First-principles data

r2SCAN+rVV10 run on C6H7NS [Pc] finished: energy above hull (E_hull) = 145 meV/atom, cohesive energy Ec = 4.76 eV atom⁻¹, mass density = 1.40 g/cm3
r2SCAN+rVV10 run on BN0.75P0.25 [P21/m, No. 11], random alloy (remark: The cell didn't keep the structure that is given, since its atoms moved up to 1.9 Å from their sites and it was strained by 19%, so its values are those of a distorted form) finished: mixing energy = 187.2 meV/atom, alloy interaction parameter = 1.997 eV per shared site, mass density = 1.89 g/cm3, volume in excess of the Vegard's law prediction = 25.7 %
DFT-r2SCAN run on Y12ScC7 [R-3, No. 148] finished: d(log moment)/d(log volume) = -0.60, bulk modulus under hydrostatic loading = 74.0 GPa
r2SCAN+rVV10 run on Na3Sr3GaP4 [P63mc, No. 186], for T = 300 K finished: cutoff frequency for 50% of the phonon heat transport = 39 cm^-1, cutoff frequency for 90% of the phonon heat transport = 114 cm^-1
DFT-r2SCAN run on B2 PrHg finished: orbital-resolved DOS at EF for Pr 5d (eV⁻¹ per Pr atom) = 1.54, orbital-resolved DOS at EF for Hg 5d (eV⁻¹ per Hg atom) = 0.034
DFT-r2SCAN run on Mg2GaO2(BO3) [Pbam, No. 55] finished: average second-order on-site IFC of Mg atoms = 193 N/m, average second-order on-site IFC of Ga atoms = 279 N/m, average second-order on-site IFC of B atoms = 624 N/m, average second-order on-site IFC of O atoms = 298 N/m
r2SCAN with HSE06 band edges run on Tl3BS3 [P21/m, No. 11], V(Tl), Wyckoff site 2e at 0.17, 0.25, 0.02, growth conditions giving the lowest defect formation energy (remark: further charges may be stable) finished: formation energy (EF = Eg/2) = 0.16 eV
r2SCAN+rVV10 with HSE06 band edges run on Ni (111) on a LaScO3 (001) (orthorhombic perovskite structure) substrate finished: n-type Schottky barrier = 2.50 eV
r2SCAN+rVV10 run on Bi3InSn2Se8 [C2/m, No. 12] finished: mean Bader atomic volume of bismuth = 23.8 Å3, mean Bader atomic volume of indium = 17.4 Å3, mean Bader atomic volume of tin = 25.8 Å3, mean Bader atomic volume of selenium = 31.9 Å3
DFT-r2SCAN run on BaRh2Zn3 [Cmcm] finished: n(Ba 5p) per atom summed over filled states = 6.0, DOS-weighted average of E − EF over occupied Ba 5p states = -13.78 eV, n(Rh 4d) per atom summed over filled states = 8.9, DOS-weighted average of E − EF over occupied Rh 4d states = -1.87 eV, n(Zn 3d) per atom summed over filled states = 10, DOS-weighted average of E − EF over occupied Zn 3d states = -7.04 eV
DFT-r2SCAN run on SmEr3S6 [P21/m, No. 11] finished: bulk modulus divided by modulus of rigidity = 2.10, longitudinal acoustic velocity = 4.62 km s⁻¹, sound velocity vT (shear mode) = 2.49 km s⁻¹, average sound velocity = 2.78 km s⁻¹, θ_Debye = 292 K, minimum lattice thermal conductivity = 0.66 W/m·K
r2SCAN+rVV10 run on CsSrTaSe4 [P21/m, No. 11] finished: n(Cs 5p) per atom summed over filled states = 6.0, occupied Cs 5p band centre relative to the VBM = -7.63 eV, n(Ta 5d) per atom summed over filled states = 3.7, n(Se 4p) per atom summed over filled states = 4.8, occupied Se 4p band centre relative to the VBM = -1.64 eV
PBEsol, harmonic run on cubic magnesium peroxide finished: lowest Γ-point optical phonon frequency (PBEsol, negative if imaginary) = 216 cm^-1, PBEsol wavenumber of the highest mode at q = 0 with no LO-TO correction = 903 cm^-1, min ωph(q) over cell-doubling q (PBEsol, < 0 if imaginary) = 156 cm^-1, largest imaginary phonon frequency from PBEsol (shown as negative, 0 if none) = 0 cm^-1, highest phonon frequency calculated with PBEsol = 903 cm^-1, average phonon wavenumber in GGA-PBEsol = 414 cm^-1
DFT-r2SCAN run on LaCu2Ge2 [I4/mmm, No. 139] finished: imaginary dielectric function ε2 (interband only) at 0.5 eV = 10, imaginary dielectric function ε2 (interband only) at 0.75 eV = 19, imaginary dielectric function ε2 (interband only) at 1 eV = 24, imaginary dielectric function ε2 (interband only) at 1.25 eV = 23, imaginary dielectric function ε2 (interband only) at 1.5 eV = 17, imaginary dielectric function ε2 (interband only) at 2 eV = 15
DFT-HSE06 run on delafossite CuScO2 [R-3m], Sc vacancy finished: (2-/3-) thermodynamic transition level above the valence band edge = 0.75 eV, (2-/3-) thermodynamic transition level below the conduction band edge = 2.85 eV
DFT-HSE06 run on Na2GdTbO4 [I-4m2] (remark: 4f levels left out) finished: calculated Eg = 5.5 eV
DFT-r2SCAN run on scandium niobate (ScNbO4) [I41/a, No. 88] finished: NN Nb–O separation = 1.88 Å, NN Sc–O separation = 2.16 Å
DFT-r2SCAN run on CaAl2Ge2 [P63/mmc, No. 194] finished: elastic stiffness C11 = 136 GPa, elastic stiffness C12 = 38.0 GPa, elastic stiffness C13 = 30.8 GPa, elastic stiffness C33 = 104 GPa, elastic stiffness C44 = 24.2 GPa
DFT-HSE06 run on Cu3Sn4 [C2/m, No. 12] finished: calculated Eg = 0.0 eV
WC run on InGaNSb [P3m1], on the lattice of InAlNSb (remark: doubtful: the k-mesh, or the interpolation on it, may be too coarse) finished: N(E) within ~0.2 eV of EF = 0.262 states/eV per atom
DFT-r2SCAN run on MoNiPd [Imm2, No. 44] finished: optical reflectivity R at 450 nm = 67 %, optical reflectivity R at 550 nm = 63 %, optical reflectivity R at 633 nm = 60 %, optical reflectivity R at 650 nm = 60 %
DFT-HSE06 run on YScC [P2/m, No. 10] finished: softest optical mode frequency at q = 0 (negative if unstable) = 119.5 cm^-1
DFT-HSE06 run on BaSrZr2As4 [P-6m2, No. 187], 1/1 superlattice finished: N(E) within ~0.4 eV of EF = 0.123 states/eV per atom
r2SCAN shifted to the HSE06 gap run on cadmium chromate (CdCrO4) [Cmcm, No. 63] finished: direct absorption edge (α = 1 μm⁻¹) = 3.55 eV, calculated absorption threshold measured from the band-gap energy = 0.02 eV, direct absorption edge (α = 10 μm⁻¹) = 4.04 eV, direct absorption coefficient at 589 nm = 0.00 per μm, ideal solar cell efficiency η (thickness L = 0.5 μm, direct absorption) = 1.0 %
GAM run on CaLaLiS3 [C2/m, No. 12] (remark: doubtful: it includes the strain energy of another functional's geometry) finished: heat of formation = -1.6 eV atom⁻¹
DFT-r2SCAN run on ScCrRh14 [P4/mmm, No. 123] finished: atomic volume = 14 A^3/atom
r2SCAN+rVV10 run on CuSbSe2 [Pm] finished: elastic stiffness C44 = 21.6 GPa, elastic stiffness C55 = 14.0 GPa, elastic stiffness C66 = 27.2 GPa, elastic stiffness C15 = 7.9 GPa, elastic stiffness C25 = 13.7 GPa, elastic stiffness C35 = 16.9 GPa
DFT-r2SCAN run on CrRhAs [P-62m, No. 189] finished: incompressibility = 161 GPa
r2SCAN+rVV10 with HSE06 band edges run on P21/m TaSe3(001) on Pnma SrCaSn(100) (remark: this method failed a lab check: a barrier's change between two metals on one substrate) finished: n-type Schottky barrier = 0.486 eV, p-type Schottky barrier = 0.133 eV
DFT-r2SCAN run on ScMg2SnC [P4/mmm, No. 123] finished: heat of formation = -0.3 eV atom⁻¹
r2SCAN+rVV10 run on aubertite (CuAl(SO4)2Cl·14H2O) finished: elastic stiffness C45 = -0.3 GPa, elastic stiffness C46 = 0.7 GPa, elastic stiffness C56 = 1.3 GPa
r2SCAN shifted to the HSE06 gap run on indium fluoride (InF3) [R-3c, No. 167] finished: ordinary refractive index at 589 nm = 1.47, refractive index nc at 589 nm = 1.48; vs experiment: refractive index = 1.449 (at 589 nm, in the basal plane), refractive index = 1.43 (at 589 nm, along c)